DFT results

According to LAK, tetragonal LiMgP (space group P4/nmm) has an E_form of -0.7 eV atom⁻¹.
At the r²SCAN level, RbZn2As2H (space group P3m1) shows an E_form of -0.4 eV atom⁻¹.
According to r²SCAN, orthorhombic RbBiO₂ (space group Ima2) has an E_form of -1.4 eV atom⁻¹.
At the r²SCAN level, orthorhombic CeCoSi₂ (space group Cmcm) shows an E_form of -0.7 eV atom⁻¹.
According to r²SCAN, rhombohedral Li₄MgSb₂ (space group R3̄m) has an E_form of -0.7 eV atom⁻¹.
At the r²SCAN level, Nb2CN (space group Pmmn) shows an E_form of -0.9 eV atom⁻¹.
According to r²SCAN, orthorhombic Sr₇Co₂O₁₀ (space group Imm2) has an E_form of -2.5 eV atom⁻¹.
At the r²SCAN level, orthorhombic Rb₂ZnTiO₄ (space group Cmc2₁) shows an E_form of -2.4 eV atom⁻¹.
At the r²SCAN+U level, monoclinic Mg₂FeO₄ (space group C2/c) shows an E_form of -2.3 eV atom⁻¹.
At the r²SCAN level, monoclinic AgP₂O₆ (space group P2/m) shows an E_form of -1.8 eV atom⁻¹.
At the PET-OMAD-S (machine-learned potential) level, trigonal Cd₂Hg₃ZnTe₆ (space group P3m1) (P3m1-type order, 10% pairs of dissimilar atoms) shows an E_form of -0.2 eV atom⁻¹.
According to GGA-PBE, tetragonal Mn₂Si₂P (space group P4̄c2) has an E_form of -0.4 eV atom⁻¹.
According to r²SCAN+rVV10, monoclinic Cs₄Ge₂ICl₇ (space group Cm) has an E_form of -1.7 eV atom⁻¹.
At the revTPSS level, B19 MoIr (space group Pmma) (remark: doubtful: it includes the strain energy of another functional's geometry) shows an E_form of -0.3 eV atom⁻¹.
At the r²SCAN level, Li2HgSiTe4 (space group I-4) shows an E_form of -0.5 eV atom⁻¹.
At the r²SCAN+rVV10 level, KLiNd2Mo4O16 (space group C2/c) shows an E_form of -2.6 eV atom⁻¹.